Calculated properties

formula	space group	case	theory	result
Ni(001) in contact with BaSO4(100)	-	-	r2SCAN+rVV10	spacing 2.03 Å
Sr3Pt4As4	No. 71	-	DFT-r2SCAN	states at the Fermi level per eV per atom of its element (Sr 4d) 0.15; states at the Fermi level per eV per atom of its element (Pt 5d) 0.27; states at the Fermi level per eV per atom of its element (As 4s) 0.032; states at the Fermi level per eV per atom of its element (As 4p) 0.31
MnGe2(100) surface	No. 140	11.7 Å film	optB86b-vdW	density of states within about 0.2 eV of the Fermi level 0.695 states/eV per atom; spin polarisation near the Fermi level -10.91 %; largest spin moment on one atom 3.018 μB
BaCoN3	C2/m	-	DFT-r2SCAN	gap slope with pressure -35.0 meV/GPa; theoretical gap slope with log volume 1.43 eV; theoretical least direct gap slope with log volume 1.40 eV; log moment slope with log volume 1.17; hydrostatic bulk modulus 40.9 GPa